1. InGeF3 (Cm): HSE theoretical E<sub>g</sub>^dir 3.17 eV, theoretical band gap including spin-orbit coupling 3.15 eV
2. chalcopyrite BeGeN<sub>2</sub>, for T = 600 K: r²SCAN median phonon mean free path for heat conduction 78 nm, median v<sub>g</sub> (heat carriers) 4.5 km s⁻¹, thermal-conductivity-weighted median phonon lifetime 15 ps
3. Fm-3m ZrN(100) on P-6m2 WC(10-10): r²SCAN+rVV10 ideal work of separation (W<sub>sep</sub>) 3.22 J m-2, minimum distance across the interface d<sub>min</sub> 2.23 Å, CPD -3.30 eV
4. beta-BiAgSe<sub>2</sub>, electrons in the conduction band: r²SCAN with spin–orbit coupling (remark: The undoped crystal's own electrons and holes change the coefficient by 10 μV/K or more up to 10¹⁸ per cm³ at 300 K, up to 10¹⁹ at 600 K and up to 10²⁰ at 900 K, and the second set's often at heavier doping and lower temperature too. Those values, of which some even have their sign reversed, hang on the gap, and on giving electrons and holes the same relaxation time. r2SCAN usually makes a gap too narrow. HSE06 gives these bands a gap of 0.38 eV) Seebeck coefficient S at T = 600 K and doping concentration 1e+18 cm⁻³ 91 μV/K, Seebeck coefficient S at T = 600 K and doping concentration 1e+19 cm⁻³ -106 μV/K, Seebeck coefficient S at T = 600 K and doping concentration 1e+20 cm⁻³ -153 μV/K, Seebeck coefficient S at T = 600 K and doping concentration 1e+21 cm⁻³ -78 μV/K
5. triclinic C<sub>32</sub>H<sub>36</sub>Al<sub>2</sub>Cl<sub>2</sub>CrN<sub>2</sub>S<sub>2</sub> (P-1): r²SCAN+rVV10 V<sub>zz</sub>(N) -6.76 ×10²¹ V/m², EFG asymmetry (N) 0.91, magnitude of C<sub>Q</sub>(N) 3.34 MHz, highest-frequency N NQR line 3.27 MHz, V<sub>zz</sub>(Cr) -4.92 ×10²¹ V/m², EFG asymmetry (Cr) 0.98
6. cubic GaScAc<sub>2</sub>O<sub>6</sub> (Fm-3m): r²SCAN ΔE(VB1–VB2) 0.00 eV
7. Ag2CuGeS4 (I-4): PET-OMat-S (machine-learned potential) softest optical mode frequency at q = 0 (negative if unstable) 43.06 cm^-1
8. monoclinic Ag<sub>2</sub>Ba<sub>3</sub>As<sub>4</sub> (C2/m): HSE theoretical band gap 0.00 eV